First-principles data

| formula | space group | theory | average Ba vibrational frequency ω$_{av}$ [cm-1] | average Ge vibrational frequency ω$_{av}$ [cm-1] | average B vibrational frequency ω$_{av}$ [cm-1] | average O vibrational frequency ω$_{av}$ [cm-1] |
|---|---|---|---|---|---|---|
| Ba3Ge2B6O16 | P-1 | r²SCAN | 100 | 309 | 848 | 524 |